AgCa$_2$O$_6$At in R3, rhombohedral, Cl$_\text{At}$ defect, 1/4 substitution
functional: PET-MAD-S 1.6 (machine-learned potential)
energy of substitution: 4.56 eV

ordered GeS$_{0.25}$Se$_{0.75}$ in Pm, monoclinic, P$_\text{S}$ defect (site 1 of 2), 1/4 substitution
functional: LDA
remark: doubtful: it includes the strain energy of another functional's geometry
energy of substitution: 1.54 eV

AlCoIrMg in F-43m, cubic, Rh$_\text{Co}$ defect, 1/8 substitution
functional: PBEsol
energy of substitution: -1.17 eV

monoclinic InVO4 in C2/m, Tl substituting for In (site 1 of 2), 1 in 4
functional: PBEsol
energy of substitution: 2.50 eV

MnTi$_2$Se$_6$ in C2/m, monoclinic, In$_\text{Ti}$ defect, 1/6 substitution
functional: LDA
remark: doubtful: it includes the strain energy of another functional's geometry
energy of substitution: 3.09 eV

chalcopyrite magnesium silicon arsenide, Au$_\text{Si}$ defect, 1/8 substitution
functional: PBEsol
energy of substitution: 2.22 eV

Pt$_2$MoSi$_3$ in Pmc2$_1$, orthorhombic, Pd$_\text{Pt}$ defect (10-fold site), 1/8 substitution
functional: PBEsol
energy of substitution: 0.19 eV

monoclinic yttrium sesquioxide, Pb$_\text{Y}$ defect (site 2 of 3), 1/12 substitution
functional: r²SCAN+rVV10
remark: doubtful: it includes the strain energy of another functional's geometry
energy of substitution: 7.82 eV

As$_2$Te$_3$ (diarsenic tritelluride) in P-1, triclinic, Si$_\text{As}$ defect, 1/18 substitution
functional: MACE-MPA-0+D3(BJ) (machine-learned potential)
energy of substitution: 0.17 eV

Ba4Hf3S10 in I4/mmm, Bi substituting for Hf (site 2 of 2), 1 in 6
functional: r2SCAN
energy of substitution: 6.32 eV

Pd$_6$S in P-31c, trigonal, Ni$_\text{Pd}$ defect, 1/36 substitution
functional: PET-OMat-S (machine-learned potential)
energy of substitution: 0.32 eV

AlMoV$_2$ in P4$_2$/mmc, tetragonal, Cr$_\text{Mo}$ defect, 1/8 substitution
functional: PBEsol
energy of substitution: 0.21 eV

Ru$_2$PuSi$_2$ in I4/mmm, tetragonal, Ge$_\text{Si}$ defect, 1/10 substitution
functional: PBEsol
energy of substitution: 0.61 eV

MnFe2Si in Fm-3m, Ru substituting for Fe, 1 in 16
functional: WC
remark: doubtful: it includes the strain energy of another functional's geometry
energy of substitution: -0.01 eV

γ-tungstia, Lu$_\text{W}$ defect (site 2 of 2), 1/8 substitution
functional: TPSS
remark: doubtful: it includes the strain energy of another functional's geometry
energy of substitution: 2.93 eV

InSc$_3$O in R-3m, rhombohedral, N$_\text{O}$ defect, 1/7 substitution
functional: HSE06
remark: doubtful: it includes the strain energy of another functional's geometry
energy of substitution: 1.36 eV

Bi$_2$AuLa in P4/nmm, tetragonal, Ag$_\text{Au}$ defect, 1/8 substitution
functional: AM05
remark: doubtful: it includes the strain energy of another functional's geometry
energy of substitution: 0.25 eV

chalcopyrite-type zinc germanium diphosphide, Ti$_\text{Ge}$ defect, 1/8 substitution
functional: MACE-MPA-0 (machine-learned potential)
energy of substitution: -0.53 eV

L21 AlCo$_2$Nb, In$_\text{Nb}$ defect, 1/8 substitution
functional: r2SCAN
energy of substitution: 1.67 eV

CrWO$_4$ in Cmmm, orthorhombic, Mo$_\text{W}$ defect, 1/4 substitution
functional: r²SCAN+rVV10
remark: not the ground state; doubtful: the cells may differ in a second way, such as a distortion that only some of them made, so their differences needn't come from the stated change
energy of substitution: 0.05 eV

Ga$_3$AuLa$_3$Ge$_2$ in P31m, trigonal, Hg$_\text{Au}$ defect, 1/6 substitution
functional: PET-OMAD-S (machine-learned potential)
energy of substitution: 0.91 eV

MgSc2In in Cmcm, Zn substituting for In, 1 in 12
functional: PBEsol
energy of substitution: 0.64 eV

Sr2PdZnAl6 in R-3, Pb substituting for Al, 1 in 24
functional: OFR2
remark: doubtful: it includes the strain energy of another functional's geometry
energy of substitution: 0.88 eV

Al$_2$BP$_2$As in P3m1, trigonal, Se$_\text{P}$ defect (next to 1 B), 1/18 substitution
functional: MS-PBEl
remark: doubtful: it includes the strain energy of another functional's geometry
energy of substitution: 1.14 eV

tetragonal zircon bismuth vanadium tetraoxide in I4$_1$/amd, tetragonal, H$_\text{O}$ defect, 1/24 substitution
functional: HSE06
energy of substitution: 3.63 eV

GaCuZr in F-43m, cubic, Hf$_\text{Zr}$ defect, 1/8 substitution
functional: PBEsol
energy of substitution: 0.24 eV

Hg$_6$SSe$_5$ in C2, monoclinic, Sb$_\text{Se}$ defect (site 2 of 3), 1/15 substitution
functional: LDA
remark: doubtful: it includes the strain energy of another functional's geometry
energy of substitution: 1.06 eV

Ag$_3$PSe$_4$ in Pmn2$_1$, orthorhombic, Ge$_\text{Ag}$ defect (site 2 of 2), 1/12 substitution
functional: PBEsol
energy of substitution: 0.74 eV

δ-AuSn in P63/mmc, Ta substituting for Sn, 1 in 16
functional: mBEEF
remark: doubtful
energy of substitution: 2.45 eV

SnIn$_3$Pd$_{12}$ in P4/mmm, tetragonal, Pb$_\text{In}$ defect (site 1 of 2), 1/6 substitution
functional: PBEsol
energy of substitution: 0.60 eV

A15 AuTa$_3$ in Pm-3n, cubic, Pb$_\text{Ta}$ defect, 1/24 substitution
functional: PBEsol
energy of substitution: 1.44 eV

Nb2MoSe2Te4 in P3m1, Bi substituting for Te (site 3 of 4), 1 in 16
functional: LDA
remark: doubtful: it includes the strain energy of another functional's geometry
energy of substitution: 0.73 eV